Crystal, Space group, Functional, Result, lab value
Mn2 O6 Sc1, P-31m, r2SCAN+U, calculated density 4.51 g/cc, -
YScSb2, P4/mmm, r2SCAN+rVV10, electronic density of states at the Fermi level N(E_F) 0.13 per eV per atom, -
Ta2AuZn, P4/mmm, r2SCAN, product of resistivity and electron mean free path in the ab plane 7.423 10⁻¹⁶ Ω m²; ρλ product along [001] 21.91 10⁻¹⁶ Ω m², -
Fe2 V3, P4/mmm, r2SCAN + spin-orbit coupling, spin contribution to the magnetization 0.25 T, -
Ni2 Ti4 Zr1, Cmmm, r2SCAN, ρλ along the worst axis 23.3 ×10⁻¹⁶ Ω m², -
HfSiO4, I41/amd, r2SCAN, ε_∞ 3.70; ε_ionic 7.93; refraction index 1.92; refractive index anisotropy (Δn) 0.053; electronic zero-frequency reflectivity R(0) 0.100; optical polarizability 7.32 Å³ per formula unit, HfSiO4 (phase not stated): electronic permittivity 3.8
Cu12 Ni1 Pt3, P4/mmm, r2SCAN, E_form -0.11 eV per atom, -
Ga1 O1 P1 Sr1, P3m1, r2SCAN, calculated E_g (direct) 2.529 eV, -
Br6 Ca1 Cs2 Sn1, Fm-3m, r2SCAN+rVV10, principal EFG component V_zz at the Cs site 0.00 ×10²¹ V/m²; principal EFG component V_zz at the Ca site 0.00 ×10²¹ V/m²; principal EFG component V_zz at the Sn site 0.00 ×10²¹ V/m²; principal EFG component V_zz at the Br site 13.9 ×10²¹ V/m²; electric field gradient asymmetry η at the bromine nucleus 0.00; magnitude of the Br quadrupole coupling constant 104 MHz, -
Na5Dy4Si4O16F, I-4, r2SCAN, rms displacement of Na along c at 298 K 0.157 Å; Na RMS displacement ⊥ c at 298 K 0.106 Å; rms displacement of Dy along c at 298 K 0.069 Å; Dy RMS displacement ⊥ c at 298 K 0.064 Å; rms displacement of Si along c at 298 K 0.061 Å; Si RMS displacement ⊥ c at 298 K 0.067 Å, -
CaBi2O5, Cmcm, HSE06 + spin-orbit coupling, "S_b (undoped, 900 K) 18 uV/K", -
Cl3 I1 K4, Cmmm, r2SCAN+rVV10, principal EFG component V_zz at the I site -2.70 ×10²¹ V/m²; electric field gradient asymmetry η at the iodine nucleus 0.93; magnitude of the I quadrupole coupling constant 44.8 MHz; frequency of the uppermost I NQR line 12.0 MHz, -
Mg1 Rh1 Sn4, I4/mcm, r2SCAN, elastic constant C11 134 GPa; elastic constant C12 34.4 GPa; elastic constant C13 46.8 GPa; elastic constant C33 105 GPa; elastic constant C44 10.8 GPa; elastic constant C66 42.6 GPa, -
Ag1 F6 Rb1, R-3, PBEsol+D3(BJ), E_form -1.38 eV per atom, -
TmPdSn, P-62m, r2SCAN, "dimensionless electron–phonon coupling (EPC) strength λ 0.35; partial λ of the lowest three phonon branches relative to λ_tot 34 %; T_c (superconducting, no 4f moments) 0.00 K; anisotropic-gap critical temperature with the 4f electrons treated as non-magnetic 0.26 K; Sommerfeld constant γ including the electron-phonon factor (1 + λ) 3.8 mJ/(K² mol of formula units); DOS at E_F summed over both spin channels 0.40 per eV per atom", -
La4 Zn3, R-3m, r2SCAN, La–Zn nearest-neighbor distance 3.16 Å, -